DFT results

Task: estimate the r2SCAN+rVV10 result for Cs4BiMgCl3 [P4/nmm, #129].
Answer: net magnetization 0.00 μB per atom

Q: What does r²SCAN give for ScAl2O3N [R3m, #160]?
A: The net magnetization is 0.00 μB per atom.